NaCePd2In4 (Amm2) by r2SCAN meta-GGA => cell volume 363.0 Å³, number of atoms in the cell 16
Rh2Ir5Pt (C222, #21) by MACE-MPA-0 (machine-learned potential) => unit cell volume (Z = 2) 230.2 Å³
Bi23ScGe2O40 (P1, #1) by r2SCANh => unit cell volume 1050 Å³, number of atoms in the cell 66, volume per atom 15.91 Å³
KBiHf2O6 (Amm2, #38) by DFT (PBEsol) => conventional cell volume 278.4 Å³, number of formula units Z 2
Pb4GeSeTe4 (R3m, #160) by PW91 => unit cell volume (hexagonal axes) 990.2 Å³, number of atoms in the cell 30
Na2SO3 (sodium sulfite) (P-3, #147) by r2SCAN meta-GGA => unit cell volume (12 atoms) 155.8 Å³
YRh3Si2 (P6/mmm, #191) by DFT-LDA => unit-cell volume 92.62 Å³, number of atoms in the cell 6, volume per atom 15.44 Å³
Al5GaSb6 (P31m, #157) by PET-MAD-S 1.6 (machine-learned potential) => cell volume (12 atoms) 353.3 Å³
Sr4TiSnO8 (C2/m, #12) by MACE-MPA-0 (machine-learned potential) => unit cell volume (Z = 2) 409.2 Å³, volume per atom 14.62 Å³
YbTe (Fm-3m) by r2SCAN+rVV10 => cell volume V 241.4 Å³, number of atoms in the cell 8
ZrTiGe2O8 (Immm, #71) by PET-OMAD-S (machine-learned potential) => cell volume 252.2 Å³, number of formula units Z 2
Ba2MnNpS6 (C2/m, #12) by r2SCAN meta-GGA => cell volume (Z = 2) 491.2 Å³, volume per atom 24.56 Å³
ZrTiCo2Bi2 (P-4m2, #115) by DFT-LDA => volume of the unit cell 108.4 Å³, number of atoms in the cell 6
MnNbO4 (I41md, #109) by r2SCAN+U => conventional cell volume (Z = 4) 269.8 Å³
SrLaPd2As2 (P-3m1, #164) by r2SCAN meta-GGA => cell volume V 138.5 Å³, number of atoms in the cell 6
Nb4CN3 (Pmm2, #25) by LAK => volume of the conventional unit cell 92.43 Å³, number of formula units Z 1, volume per atom 11.55 Å³
LiMnO2 (lithium manganese(III) oxide) (P21/c, #14) by r2SCAN meta-GGA => unit cell volume (Z = 2) 72.56 Å³
ordered Mg0.5Zn0.5O (P3m1, #156) by PET-OMat-S (machine-learned potential) => unit-cell volume 49.24 Å³, number of atoms in the cell 4, volume per atom 12.31 Å³
Ti2ZnAl3 (Cmmm, #65) by r2SCAN meta-GGA => unit cell volume (Z = 2) 185.6 Å³
Lu2W3O12 (lutetium tungstate) (C2/c, #15) by DFT (PBEsol) => volume of the unit cell 878.9 Å³, number of formula units Z 4
Na2O (P63/mmc) by r2SCAN meta-GGA => unit-cell volume 76.00 Å³, number of formula units Z 2
Be2SnPbPAs3 (P1, #1) by r2SCAN meta-GGA => unit cell volume 177.4 Å³, number of formula units Z 1, volume per atom 22.18 Å³
ScGa2AlO6 (Cm, #8) by DFT (PBE) => cell volume V 226.1 Å³, number of atoms in the cell 20, volume per atom 11.31 Å³
C16H12I2MnN8 (C2/c) by r2SCAN+rVV10 => cell volume 1917 Å³, number of formula units Z 4